According to DFT-r2SCAN, cubic Li2AuBi (space group F-43m, cubic) has a plasma frequency of 3.56 eV, a rms Fermi velocity of 9.84 ×10⁵ m/s and a resistivity times mean free path of 38.8 ×10⁻¹⁶ Ω m².